First-principles data

formula  space group  system  theory  result
Sr5SnSe6  C2/m  electron carriers  HSE06+SOC  Seebeck coefficient α for a doping density of 1e+18/cm³ at 300 K -491 uV/K; Seebeck coefficient α for a doping density of 1e+19/cm³ at 300 K -295 uV/K; Seebeck coefficient α for a doping density of 1e+20/cm³ at 300 K -121 uV/K; Seebeck coefficient α for a doping density of 1e+21/cm³ at 300 K -26 uV/K
KFeSe2  Cmc21  -  r²SCAN  volume 36 Å³ per atom
NdNiSi2 (110) surface  Cmcm  NSP calculation  r²SCAN  surface energy σ 1.5 J/m^2
ZrAgB  R3m  -  r²SCAN  optical absorption per unit volume of a small spherical particle in water between 400 and 700 nm 21 μm²/μm³; optical absorption per unit volume of a small spherical particle in water between 700 and 1350 nm 3.6 μm²/μm³